First-principles data

[r²SCAN+rVV10] C16H12BrNO2 [P-1]: main component Vzz of the EFG tensor at N = -8.64 ×10²¹ V/m², EFG asymmetry parameter η at the N site = 0.09, N quadrupolar coupling magnitude = 4.27 MHz, highest nuclear quadrupole resonance frequency of nitrogen = 3.30 MHz, main component Vzz of the EFG tensor at Br = 82.5 ×10²¹ V/m², EFG asymmetry parameter η at the Br site = 0.08
[r²SCAN+rVV10] Rb₃AcSc₂Te₆ [C2/m, no. 12]: main component Vzz of the EFG tensor at Sc = 0.111 ×10²¹ V/m², EFG asymmetry parameter η at the Sc site = 0.12, Sc quadrupolar coupling magnitude = 0.592 MHz, highest nuclear quadrupole resonance frequency of scandium = 0.127 MHz, main component Vzz of the EFG tensor at Ac = 8.48 ×10²¹ V/m², EFG asymmetry parameter η at the Ac site = 0.13
[r²SCAN] Rb₂AlHF₄ [P4/mmm, no. 123]: main component Vzz of the EFG tensor at Rb = -4.24 ×10²¹ V/m², EFG asymmetry parameter η at the Rb site = 0.89, Rb quadrupolar coupling magnitude = 13.7 MHz, highest nuclear quadrupole resonance frequency of rubidium = 7.69 MHz, main component Vzz of the EFG tensor at Al = 1.63 ×10²¹ V/m², EFG asymmetry parameter η at the Al site = 0.00
[r²SCAN] HfRhAs [Pnma, no. 62]: main component Vzz of the EFG tensor at Hf = -9.26 ×10²¹ V/m², EFG asymmetry parameter η at the Hf site = 0.08, Hf quadrupolar coupling magnitude = 754 MHz, highest nuclear quadrupole resonance frequency of hafnium = 162 MHz
[r²SCAN+rVV10] CsK2Sb2Br9 [P-3m1]: main component Vzz of the EFG tensor at Cs = 0.89 ×10²¹ V/m², EFG asymmetry parameter η at the Cs site = 0.00, Cs quadrupolar coupling magnitude = 0.074 MHz, highest nuclear quadrupole resonance frequency of cesium = 0.016 MHz, main component Vzz of the EFG tensor at K = -0.042 ×10²¹ V/m², EFG asymmetry parameter η at the K site = 0.00
[r²SCAN] K₂PbP₄O₁₂ [I-4, no. 82]: main component Vzz of the EFG tensor at P = -7.98 ×10²¹ V/m², EFG asymmetry parameter η at the P site = 0.62
[r²SCAN] BaYZn₂Ge₂ [P6₃/mmc, no. 194]: main component Vzz of the EFG tensor at Zn = 5.79 ×10²¹ V/m², EFG asymmetry parameter η at the Zn site = 0.00, Zn quadrupolar coupling magnitude = 17.1 MHz, highest nuclear quadrupole resonance frequency of zinc = 5.12 MHz, main component Vzz of the EFG tensor at Ge = -1.53 ×10²¹ V/m², EFG asymmetry parameter η at the Ge site = 0.00
[r²SCAN] Ca₅Mg₂Ni₂ [Cmce, no. 64]: main component Vzz of the EFG tensor at Mg = -0.84 ×10²¹ V/m², EFG asymmetry parameter η at the Mg site = 0.15, Mg quadrupolar coupling magnitude = 4.05 MHz, highest nuclear quadrupole resonance frequency of magnesium = 1.21 MHz, main component Vzz of the EFG tensor at Ni = 0.72 ×10²¹ V/m², EFG asymmetry parameter η at the Ni site = 0.20
[r²SCAN+rVV10] TeSe₂ [C2, no. 5]: main component Vzz of the EFG tensor at Te = -83.3 ×10²¹ V/m², EFG asymmetry parameter η at the Te site = 0.24, main component Vzz of the EFG tensor at Se = -44.9 ×10²¹ V/m², EFG asymmetry parameter η at the Se site = 0.50
[r²SCAN] TiRh₂Al₈ [Immm, no. 71]: main component Vzz of the EFG tensor at Ti = -2.55 ×10²¹ V/m², EFG asymmetry parameter η at the Ti site = 0.96, Ti quadrupolar coupling magnitude = 15.2 MHz, highest nuclear quadrupole resonance frequency of titanium = 2.94 MHz, main component Vzz of the EFG tensor at Rh = -6.77 ×10²¹ V/m², EFG asymmetry parameter η at the Rh site = 0.20
[r²SCAN+rVV10] HgGeS [Pmmn, no. 59]: main component Vzz of the EFG tensor at Ge = 8.05 ×10²¹ V/m², EFG asymmetry parameter η at the Ge site = 0.95, Ge quadrupolar coupling magnitude = 38.1 MHz, highest nuclear quadrupole resonance frequency of germanium = 5.87 MHz, main component Vzz of the EFG tensor at S = -1.42 ×10²¹ V/m², EFG asymmetry parameter η at the S site = 0.79
[r²SCAN+rVV10] C₁₄H₁₆N₂ [P2₁/c, no. 14]: main component Vzz of the EFG tensor at N = -10.4 ×10²¹ V/m², EFG asymmetry parameter η at the N site = 0.17, N quadrupolar coupling magnitude = 5.13 MHz, highest nuclear quadrupole resonance frequency of nitrogen = 4.06 MHz
[r²SCAN] Ti₃VIn₂C₂ [P3m1, no. 156]: main component Vzz of the EFG tensor at V = 1.16 ×10²¹ V/m², EFG asymmetry parameter η at the V site = 0.07, V quadrupolar coupling magnitude = 1.46 MHz, highest nuclear quadrupole resonance frequency of vanadium = 0.313 MHz
[r²SCAN] Nb₂Co [I4/mcm, no. 140]: main component Vzz of the EFG tensor at Nb = 5.60 ×10²¹ V/m², EFG asymmetry parameter η at the Nb site = 0.63, Nb quadrupolar coupling magnitude = 43.4 MHz, highest nuclear quadrupole resonance frequency of niobium = 6.99 MHz, main component Vzz of the EFG tensor at Co = 0.70 ×10²¹ V/m², EFG asymmetry parameter η at the Co site = 0.00
[r²SCAN] Sc₂Ti₂Sb₂N [I4/mmm, no. 139]: main component Vzz of the EFG tensor at Sc = -2.97 ×10²¹ V/m², EFG asymmetry parameter η at the Sc site = 0.12, Sc quadrupolar coupling magnitude = 15.8 MHz, highest nuclear quadrupole resonance frequency of scandium = 3.38 MHz, main component Vzz of the EFG tensor at Ti = -9.03 ×10²¹ V/m², EFG asymmetry parameter η at the Ti site = 0.07
[r²SCAN] ScFe₄As₁₂ [Im-3, no. 204]: main component Vzz of the EFG tensor at Sc = 0.00 ×10²¹ V/m², main component Vzz of the EFG tensor at Fe = 5.71 ×10²¹ V/m², EFG asymmetry parameter η at the Fe site = 0.00, main component Vzz of the EFG tensor at As = -15.3 ×10²¹ V/m², EFG asymmetry parameter η at the As site = 0.47, As quadrupolar coupling magnitude = 115 MHz
[r²SCAN+U] CsPuO2(CO3) [P63/mmc]: main component Vzz of the EFG tensor at Cs = 1.86 ×10²¹ V/m², EFG asymmetry parameter η at the Cs site = 0.00, Cs quadrupolar coupling magnitude = 0.154 MHz, highest nuclear quadrupole resonance frequency of cesium = 0.033 MHz, main component Vzz of the EFG tensor at C = 2.87 ×10²¹ V/m², EFG asymmetry parameter η at the C site = 0.00
[r²SCAN] Cr₂FeC [Pnma, no. 62]: main component Vzz of the EFG tensor at C = -0.87 ×10²¹ V/m², EFG asymmetry parameter η at the C site = 0.75
[r²SCAN] ordered Sr₀.₅Ca₀.₅HfO₃ [Pmc2₁, no. 26]: main component Vzz of the EFG tensor at Sr = -4.92 ×10²¹ V/m², EFG asymmetry parameter η at the Sr site = 0.52, Sr quadrupolar coupling magnitude = 36.3 MHz, highest nuclear quadrupole resonance frequency of strontium = 5.91 MHz, main component Vzz of the EFG tensor at Ca = -2.24 ×10²¹ V/m², EFG asymmetry parameter η at the Ca site = 0.09
[r²SCAN+rVV10] La₃GaTe₆ [Cmc2₁, no. 36]: main component Vzz of the EFG tensor at Ga = 2.54 ×10²¹ V/m², EFG asymmetry parameter η at the Ga site = 0.16, Ga quadrupolar coupling magnitude = 10.5 MHz, highest nuclear quadrupole resonance frequency of gallium = 5.27 MHz
[r²SCAN] NaLi2TaO4 [I-42m]: main component Vzz of the EFG tensor at Na = 0.83 ×10²¹ V/m², EFG asymmetry parameter η at the Na site = 0.00, Na quadrupolar coupling magnitude = 2.09 MHz, highest nuclear quadrupole resonance frequency of sodium = 1.04 MHz, main component Vzz of the EFG tensor at Li = 0.25 ×10²¹ V/m², EFG asymmetry parameter η at the Li site = 0.00
[r²SCAN] Sc₈P₃OS₃ [R-3m, no. 166]: main component Vzz of the EFG tensor at S = 1.53 ×10²¹ V/m², EFG asymmetry parameter η at the S site = 0.00, S quadrupolar coupling magnitude = 2.56 MHz, highest nuclear quadrupole resonance frequency of sulfur = 1.28 MHz
[r²SCAN] Ni₃Zn₂Al [P-3m1, no. 164]: main component Vzz of the EFG tensor at Zn = -0.20 ×10²¹ V/m², EFG asymmetry parameter η at the Zn site = 0.00, Zn quadrupolar coupling magnitude = 0.585 MHz, highest nuclear quadrupole resonance frequency of zinc = 0.175 MHz, main component Vzz of the EFG tensor at Al = 0.21 ×10²¹ V/m², EFG asymmetry parameter η at the Al site = 0.00
[r²SCAN] MnCoAs₂ [Pmc2₁, no. 26]: main component Vzz of the EFG tensor at Mn = -3.28 ×10²¹ V/m², EFG asymmetry parameter η at the Mn site = 0.29, Mn quadrupolar coupling magnitude = 26.2 MHz, highest nuclear quadrupole resonance frequency of manganese = 7.72 MHz, main component Vzz of the EFG tensor at Co = 1.77 ×10²¹ V/m², EFG asymmetry parameter η at the Co site = 0.99